With r2SCAN, we obtain for HfAl₄C₄ (P3̄m1) a magnetic moment per formula unit of 0.00 μB.